DFT results

According to r2SCAN with spin–orbit coupling, CuIn3P2Te2 in P-4m2 (remark: The undoped crystal's own electrons and holes change the coefficient by 10 μV/K or more up to 10¹⁹ per cm³ at 600 K and up to 10¹⁹ at 900 K, and the second set's often at heavier doping and lower temperature too. Those values, of which some even have their sign reversed, hang on the gap, and on giving electrons and holes the same relaxation time. r2SCAN usually makes a gap too narrow. HSE06 gives these bands a gap of 0.66 eV) has an undoped Seebeck coefficient α at 300 K (scattering rate ∝ DOS) of -360 uV/K, an undoped Seebeck coefficient α at 600 K (scattering rate ∝ DOS) of -177 uV/K and an undoped Seebeck coefficient α at 900 K (scattering rate ∝ DOS) of -118 uV/K.
According to r2SCAN with spin–orbit coupling, RhAsS in Pca2_1 (remark: The undoped crystal's own electrons and holes change the coefficient by 10 μV/K or more up to 10¹⁸ per cm³ at 900 K, and the second set's often at heavier doping and lower temperature too. Those values hang on the gap, and on giving electrons and holes the same relaxation time. r2SCAN usually makes a gap too narrow. HSE06 gives these bands a gap of 1.83 eV) has an undoped Seebeck coefficient α at 900 K (scattering rate ∝ DOS) of 73 uV/K.
According to HSE06 with spin–orbit coupling, tr6-calcium disilicide has an undoped Seebeck coefficient α at 600 K (scattering rate ∝ DOS) of -14 uV/K and an undoped Seebeck coefficient α at 900 K (scattering rate ∝ DOS) of -11 uV/K.
At the HSE06 with spin–orbit coupling level, Sb2Te5 in C2/m shows an undoped Seebeck coefficient α at 600 K (scattering rate ∝ DOS) of -291 uV/K and an undoped Seebeck coefficient α at 900 K (scattering rate ∝ DOS) of -190 uV/K.